formula	symmetry	system	functional	remark	result
chalcopyrite SnBeAs2	-	tin on the arsenic site (Sn_As)	r2SCAN with HSE06 band edges	-	zero phonon line (electron capture at charge 0) 0.82 eV; relaxation energy (electron capture at charge 0) 0.18 eV; mean phonon energy (electron capture at charge 0) 49 meV; lower bound on the Huang Rhys factor (electron capture at charge 0) 3.6; classical barrier to nonradiative capture (electron capture at charge 0) 0.58 eV; emission peak if radiative (electron capture at charge 0) 0.64 eV
C12H12CoN2O6V2	P-1, #2	-	HSE06 hybrid DFT	-	computed least direct gap 3.16 eV
Ti6FeS2	P-62m	-	r2SCAN+SOC	-	magnetic anisotropy constant 0.064 MJ/m³; magnetic anisotropy energy 0.052 meV per magnetic atom
InSr2Si2	P4/mbm, #127	-	r2SCAN meta-GGA	-	colour CIELAB (L*) 76; colour CIELAB (a*) -4; colour CIELAB (b*) 5; colour CIELAB (C*) 6
PdCa2F6	P4_2/mnm, #136	-	r2SCAN meta-GGA	-	electron density of states mass 40 m_e; effective density of conduction states at 300 K 6.2e+21 per cm³; distance to the next conduction band of its spin 0.00 eV; hole density of states mass 33 m_e; effective density of valence states at 300 K 4.7e+21 per cm³; distance to the next valence band of its spin 0.00 eV
Ga2Rh5HfY2	P4/mbm, #127	-	r2SCAN meta-GGA	-	absorption of a small sphere in water (400 to 700 nm) 19 μm²/μm³; absorption of a small sphere in water (700 to 1350 nm) 5.4 μm²/μm³
RhMnP	P31m, #157	copper-for-rhodium substitution (Cu_Rh), site fraction 1/9	HSE06 hybrid DFT	-	density of states within about 0.4 eV of the Fermi level 0.329 states/eV per atom; spin polarisation near the Fermi level -12.35 %; net spin moment of the cell 31.79 μB; largest spin moment on one atom 3.945 μB
CrTi4N4	I4/m, #87	-	r2SCAN+rVV10	-	formation energy -1.69 eV per atom
Ni2CoP2O8	P2_1, #4	-	r2SCAN+U	-	isochoric specific heat at 298 K 0.594 J/(g K)
monoclinic Ta2O5(100)/palmierite-type Sr3V2O8(0001) junction	-	-	r2SCAN+rVV10 with HSE06 band edges	-	valence offset (film less substrate) -0.31 eV; conduction offset (film less substrate) -0.85 eV
Ni5BaSb2	Immm, #71	-	r2SCAN meta-GGA	-	states at the Fermi level 0.88 per eV per atom
Sc2YNa3S6	C2/m, #12	-	HSE06 hybrid DFT	-	computed band gap 2.90 eV
zinc-blende ZnS	F-43m	N substituting for S, 1 in 16	r2SCAN meta-GGA	-	lattice constant a 5.331 Å; mean distance from the doped site to its 4 nearest neighbours 1.958 Å; change in volume per atom -2.882 %
amorphous P0.5Si0.5O1.37N0.59/GaN stack	-	-	dielectric-dependent PBE0	a learned potential made the glass	computed insulator gap 7.100 eV
Sc8Ni2Zn	C2/m	-	r2SCAN meta-GGA	-	states at the Fermi level 0.84 per eV per atom
zincite (zinc oxide)	-	-3% equibiaxial strain in (10-10), other strain components zero	PET-OMAD-S (machine-learned potential)	-	energy relative to the unstrained cell 21.93 meV/atom; mean in-plane stress, positive in tension -10.52 GPa
r-boron monosulfide	R-3m, #166	conduction electrons	r2SCAN+SOC	-	Seebeck coefficient at 900 K (doping 1e+18 per cm³) -771 μV/K; Seebeck coefficient at 900 K (doping 1e+19 per cm³) -572 μV/K; Seebeck coefficient at 900 K (doping 1e+20 per cm³) -375 μV/K; Seebeck coefficient at 900 K (doping 1e+21 per cm³) -181 μV/K
gallium tantalate	Pnc2, #30	-	r2SCAN meta-GGA	-	bulk modulus 215 GPa
amorphous gallium-oxygen (40 at.% Ga and 60 at.% O)	-	iodine-for-oxygen substitution (I_O)	HSE06 hybrid DFT	this method missed its lab check; a learned potential made the glass; only 2 of 6 sites gave a value	standard deviation over sites of the vertical level above valence band (charge 0 to +1) 0.09 eV
Ga4As3Sb	Cm	Si substituting for Ga (site 3 of 8), 1 in 24	r2SCAN+D3(BJ)-ATM	-	computed gap between filled and empty levels 0.000 eV
Zn2Ba3P4	C2/m, #12	-	HSE06 hybrid DFT	-	electronic permittivity 9.20; refractive index 3.03; birefringence 0.318; reflectance below the gap 0.254; electronic polarisability 40.1 Å³ per formula unit
Al7Cu2Y2La	R-3m, #166	-	r2SCAN meta-GGA	-	states at the Fermi level per eV per atom of its element (La 5d) 0.77; states at the Fermi level per eV per atom of its element (La 4f) 0.073; states at the Fermi level per eV per atom of its element (Y 4d) 0.93; states at the Fermi level per eV per atom of its element (Cu 3d) 0.076; states at the Fermi level per eV per atom of its element (Al 3p) 0.26
Mg2Au6Sn	C2/m	-	r2SCAN meta-GGA	-	unscreened plasma energy of free electrons 6.23 eV; least unscreened plasma energy over polarisations 5.99 eV; plasmonic quality −ε1/ε2 at 633 nm 0.91; sunlight absorbed by an opaque piece 25 %; daylight through a 10 nm film 25 %; width of hyperbolic range 0.00 eV
VZnBiO5	P2_1/c, #14	-	r2SCAN meta-GGA	-	field gradient Vzz (Bi) -59.0 ×10²¹ V/m²; field gradient's asymmetry (Bi) 0.44; quadrupole coupling size (Bi) 602 MHz; highest NQR line (Bi) 98.8 MHz; field gradient Vzz (Zn) 3.89 ×10²¹ V/m²; field gradient's asymmetry (Zn) 0.61